Simulation summary

With r²SCAN, we obtain for MgIn2Se4 [R-3m] (remark: without LO-TO splitting) an ω_max(Γ) of 270 1/cm.